Calculated properties

When Mg5B2O6I4 (space group P2, #3) is calculated with GGA-PBE, the unit-cell volume is 440.3 Å³, the number of atoms in the cell is 17 and the volume per atom is 25.90 Å³.
When ordered Ge0.75Si0.25O2 (space group Cmmm, #65) is calculated with GGA-PBEsol, the unit-cell volume (24 atoms) is 216.4 Å³.
We ran r²SCAN on ZnCuLuAs2 (space group P3m1, #156) and found that its unit-cell volume is 94.25 Å³ and its number of atoms in the cell is 5.
When Al3RuLa3Si2 (space group P-62m, #189) is calculated with r²SCAN, the unit-cell volume is 198.8 Å³ and the number of formula units Z is 1.
We ran HSE06+D3 on Al2MgSe4 (space group R-3m, #166) and found that its unit-cell volume (hexagonal axes, 21 atoms) is 506.3 Å³.
When SrYSnSb3 (space group P-3m1) is calculated with r²SCAN, the unit-cell volume (48 atoms) is 1554 Å³.
We ran DFT-LDA on BiSbSTe2 (space group R3m) and found that its unit-cell volume (hexagonal axes, Z = 3) is 434.8 Å³.
We ran r²SCAN on Zr2RuB6 (space group Pbam) and found that its unit-cell volume (36 atoms) is 350.3 Å³.